With PBEsol, we obtain for cubic ZrCaO3 (No. 221) a conventional cell volume (5 atoms) of 68.90 Å³. With LDA, we obtain for CBrN (Pmmn) (remark: doubtful: it relaxed to a cell whose proportions differ from the given one's by over 8%) a conventional cell volume of 106.6 Å³ and a number of formula units Z of 2. Calculations on HfCoPt6 (P4/mmm) with PBEsol yield a unit cell volume of 120.0 Å³, a number of atoms in the cell of 8 and a volume per atom of 15.00 Å³. With r2SCAN, we obtain for In4NiC2 (No. 6) a unit cell volume (Z = 4) of 559.2 Å³ and a volume per atom of 19.97 Å³. Calculations on Pb6ZnBa (No. 123) with HISS+SOC yield a volume of the conventional unit cell (8 atoms) of 266.0 Å³. Calculations on Al2Ba3As4 (No. 15) with r²SCAN+rVV10 yield a volume of the conventional unit cell (Z = 4) of 1071 Å³. Calculations on Al3CuRu2 (No. 123) with r2SCAN yield a unit cell volume of 79.19 Å³, a number of formula units Z of 1 and a volume per atom of 13.20 Å³. Calculations on Ga3Ni4Mg2 (No. 64) with r2SCAN yield a conventional cell volume (Z = 4) of 498.2 Å³. Calculations on CaN2 (I4/mmm) with MACE-MPA-0 (machine-learned potential) yield a cell volume (Z = 2) of 80.17 Å³. Calculations on CaHfO3 (R3c) with HSE06 yield a conventional cell volume (hexagonal axes, Z = 6) of 391.2 Å³. Calculations on Ti13Ba2O22 (No. 64) with r2SCAN yield a cell volume V (148 atoms) of 1637 Å³. With MACE-MPA-0+D3(BJ) (machine-learned potential), we obtain for HfCl4 (No. 13) a unit-cell volume (Z = 2) of 278.0 Å³ and a volume per atom of 27.80 Å³.